Simulation summary

LiAlS2 (C2); MACE-MPA-0+D3(BJ) (machine-learned potential); volume of the conventional unit cell (8 atoms): 153.3 Å³
PdAu$_{2}$Sn$_{4}$ (R$\bar{3}$m); DFT (r2SCAN); conventional cell volume (hexagonal axes, 21 atoms): 483.0 Å³; volume per atom: 23.00 Å³
VAs (Cmcm); DFT (r2SCAN); unit-cell volume: 131.0 Å³; number of atoms in the cell: 8
Ni$_{16}$InTi$_{7}$O$_{32}$ (P$\bar{4}$3m); hybrid DFT (HSE06); unit-cell volume (56 atoms): 584.1 Å³
Sn3N4 (I-43d); DFT (PBEsol); cell volume V (28 atoms): 409.6 Å³
WTa$_{2}$ (Fmmm); DFT (PBEsol); cell volume (Z = 4): 202.8 Å³
NaRhSi (P4/nmm); DFT (r2SCAN); cell volume V (Z = 2): 110.2 Å³
Ga$_{4}$N (P$\bar{4}$3m); DFT (LDA); volume of the conventional unit cell (5 atoms): 78.44 Å³
Pb$_{2}$CdSnTe$_{4}$ (I4/mmm); DFT (r2SCAN); cell volume (32 atoms): 1042 Å³
Nb$_{3}$V$_{3}$C$_{2}$N$_{4}$ (P3m1); DFT (PBEsol); conventional cell volume: 116.5 Å³; number of formula units Z: 1
CuAu$_{2}$Zn (P4mm); DFT (r2SCAN); conventional cell volume (4 atoms): 60.45 Å³; volume per atom: 15.11 Å³
AlSiSb (P3m1); DFT (r2SCAN); unit cell volume: 157.9 Å³; number of formula units Z: 2; volume per atom: 26.31 Å³
MnAl2 (C2/c); DFT (r2SCAN); cell volume (12 atoms): 169.4 Å³; volume per atom: 14.12 Å³
Cu$_{3}$Ag$_{3}$Sn$_{2}$ (Pmm2); DFT (PBEsol); unit cell volume: 129.1 Å³; number of formula units Z: 1
RbBr3 (Pnma); DFT (r2SCAN); unit cell volume (16 atoms): 577.3 Å³
Ta$_{3}$MoSi$_{2}$ (Fmm2); r2SCAN+SOC; cell volume (24 atoms): 374.9 Å³; volume per atom: 15.62 Å³
Y$_{6}$CO$_{2}$N$_{2}$ (C2/m); DFT (r2SCAN); cell volume V (Z = 2): 358.2 Å³
U$_{2}$NiC$_{3}$ (Pnma); DFT (r2SCAN); volume of the conventional unit cell: 302.9 Å³; number of atoms in the cell: 24
Li$_{4}$PoTe (P4/mmm); DFT (PBEsol); unit cell volume: 140.0 Å³; number of atoms in the cell: 6; volume per atom: 23.34 Å³
SiC (Imm2); DFT (PBEsol); volume of the conventional unit cell (12 atoms): 129.9 Å³
BaGe$_{7}$As$_{6}$P$_{6}$ (P$\bar{1}$); DFT (PBEsol); unit-cell volume (20 atoms): 448.8 Å³; volume per atom: 22.44 Å³
Cs2TmLuO4 (P-3m1); DFT (r2SCAN); volume of the unit cell: 141.5 Å³; number of formula units Z: 1
dolomite-type SrB$_{2}$SnO$_{6}$; LAK; conventional cell volume (hexagonal axes, Z = 3): 362.2 Å³; volume per atom: 12.07 Å³
LaCuZn (Pmma); DFT (r2SCAN); unit cell volume: 129.7 Å³; number of atoms in the cell: 6; volume per atom: 21.61 Å³
GaAl$_{3}$P$_{3}$N (Pmm2); GFN1-xTB (tight binding); unit cell volume: 153.1 Å³; number of atoms in the cell: 8; volume per atom: 19.14 Å³
Sn$_{6}$S$_{5}$Se (C2/m); DFT (PBEsol); cell volume V (Z = 2): 578.6 Å³
Zr$_{5}$TiC$_{6}$ (C2/m); DFT (r2SCAN); unit cell volume (Z = 2): 302.9 Å³
CaBi$_{2}$O$_{6}$ (P$\bar{3}$1m); hybrid DFT (HSE06); conventional cell volume (Z = 1): 132.3 Å³
Fr$_{3}$Bi (I4/mmm); PET-MAD-S 1.6 (machine-learned potential); cell volume V: 465.4 Å³; number of formula units Z: 2
Co$_{3}$Rh$_{3}$Al$_{2}$ (P4/mmm); DFT (r2SCAN); unit cell volume (8 atoms): 100.3 Å³; volume per atom: 12.54 Å³
TaSiC$_{2}$ (P3m1); DFT (PBE); unit cell volume: 148.4 Å³; number of atoms in the cell: 12
InBP$_{2}$ (R3m); MACE-MPA-0 (machine-learned potential); volume of the conventional unit cell (hexagonal axes): 219.3 Å³; number of atoms in the cell: 12; volume per atom: 18.27 Å³